First-principles data

According to Boltzmann equation in the hybrid HSE06, with Al's mass set to 75, Al2GeTe (I-42d) (temperature: 300, mass of: Al, mass: 75.0) has a ⟨κ$_l$⟩ (300 K, BTE, HSE06, one element assigned a different mass) of 13.09 W m-1 K-1, a largest principal value of the HSE06 BTE lattice thermal conductivity tensor at 300 K after mass substitution on one element of 13.21 W m-1 K-1, a lattice thermal conductivity along the least conductive direction at 300 K (BTE, HSE06, atomic mass of one element changed) of 12.83 W m-1 K-1, a HSE06 BTE anisotropy factor of κ$_{lat}$ (max/min over directions) at T = 300 K with the mass of one atomic species changed of 1.03, an average isotopically pure lattice thermal conductivity at 300 K (BTE, HSE06, atomic mass of one element changed) of 13.40 W m-1 K-1 and a phonon ⟨Γ/ω⟩ at 300 K (HSE06, BTE, modified mass for one element) of 0.80 %.
According to Boltzmann equation in the hybrid HSE06, with Zn's mass set to 112.4, Zn$_4$SeS$_3$ (R3m) (temperature: 300, mass of: Zn, mass: 112.4) has a ⟨κ$_l$⟩ (300 K, BTE, HSE06, one element assigned a different mass) of 20.27 W m-1 K-1, a largest principal value of the HSE06 BTE lattice thermal conductivity tensor at 300 K after mass substitution on one element of 20.91 W m-1 K-1, a lattice thermal conductivity along the least conductive direction at 300 K (BTE, HSE06, atomic mass of one element changed) of 18.98 W m-1 K-1, a HSE06 BTE anisotropy factor of κ$_{lat}$ (max/min over directions) at T = 300 K with the mass of one atomic species changed of 1.10, an average isotopically pure lattice thermal conductivity at 300 K (BTE, HSE06, atomic mass of one element changed) of 21.58 W m-1 K-1 and a phonon ⟨Γ/ω⟩ at 300 K (HSE06, BTE, modified mass for one element) of 1.10 %.